Task: estimate the DFT-r2SCAN result for the Mn-Ni-Ir compound MnNi₁₄Ir (#38).
Answer: theoretical band gap with SOC 0.00 eV

Q: What does DFT-r2SCAN give for the Rh-Ir-Ga compound RhIrGa₄ (#141)?
A: The theoretical band gap with SOC is 0.00 eV.

Q: What does DFT-r2SCAN give for the Zr-Ag-Au compound ZrAgAu (#11)?
A: The theoretical band gap with SOC is 0.00 eV.

Q: What does DFT-HSE06 give for BaIrAuBi2 (P21/m)?
A: The theoretical band gap with SOC is 0.00 eV.

Q: What does DFT-r2SCAN give for the hafnium iron boride Hf₂FeB₂ (#127)?
A: The theoretical band gap with SOC is 0.00 eV.

Q: What does DFT-HSE06 give for the strontium silver bismuth antimonide Sr₂Ag₄BiSb₃ (#115)?
A: The theoretical band gap with SOC is 0.00 eV.

Task: estimate the DFT-HSE06 result for Y₂GeTe (#166).
Answer: theoretical band gap with SOC 0.00 eV

Task: estimate the DFT-r2SCAN result for the Ba-Zn-Sn compound Ba₃Zn₄Sn₂ (#12).
Answer: theoretical band gap with SOC 0.00 eV